Compound  Space group  Case  Theory  Remark  Result
W2Ru3IrCo2  Pmm2  -  PBEsol  -  calculated band gap 0.00 eV
orthorhombic Cu₁₁Ga  Cmmm, orthorhombic  -  r2SCAN  -  permittivity at 633 nm (ε1) -12; permittivity at 633 nm (ε2) 6.0
triclinic MgMn₂(PO₄)₂F₂  P1̄, triclinic  -  r2SCAN+U  -  elastic constant (C45) -3.1 GPa; elastic constant (C46) -10.9 GPa; elastic constant (C56) 2.0 GPa
orthorhombic Ti₄Ir₃Pd  Pmma, orthorhombic  -  r2SCAN  -  states at Fermi level with spin-orbit coupling 0.83 per eV per atom
trigonal CrRhAsO₆  P3̄1c, trigonal  -  r2SCAN+U  -  mean Bader charge (Cr) 1.96 e; mean Bader charge (Rh) 1.64 e; mean Bader charge (As) 2.86 e; mean Bader charge (O) -1.08 e
Ca3Ti2O7  Cmc21  -  r2SCAN  -  elastic constant (C44) 85.4 GPa; elastic constant (C55) 90.9 GPa; elastic constant (C66) 92.2 GPa
Ba2OsBiO6  R-3  +1.5% uniaxial strain along [1-100]  MACE-MPA-0 (machine-learned potential)  not the ground state  energy relative to the unstrained cell 0.889 meV/atom; uniaxial stress, positive in tension 1.395 GPa
BeHf on amorphous Al2O3  -  -  r2SCAN with HSE06 band edges  a learned potential made the glass; doubtful  hole barrier 4.78 eV